Simulation summary

According to r2SCAN with HSE06 band edges, Se_P in rhombohedral Ag2Cd3P10 (space group R3m) (9b position, fractional coordinates 0.18, 0.82, 0.24, optimal growth conditions for forming the defect) has a formation energy with Fermi level in mid gap of 1.37 eV.